DFT results

rhombohedral InAl₂B₂As₅ (R3m)
functional: MACE-MPA-0 (machine-learned potential)
softest optical mode frequency at q = 0 (negative if unstable): 35.42 cm^-1